Calculated properties

Within DFT (r2SCAN), RbTi6N8 (P21/m) is found to have a mean atomic volume of 12.4 A^3/atom.
Within WC, Ag3 N1 O4 (P-43m) is found to have a mean atomic volume of 12.7 A^3/atom.
Within PET-OMat-S (machine-learned potential), As4 Be1 Ge2 Zn1 (I-4) is found to have a mean atomic volume of 21.9 A^3/atom.
Ba1 Ni1 O6 Te1 (P312) was studied in r2SCAN+U, where its mean atomic volume equals 14.3 A^3/atom.